Computed values

r2SCAN predicts that KMnIrAs2 [I-4m2] has a net magnetic moment of 0.00 μB/atom.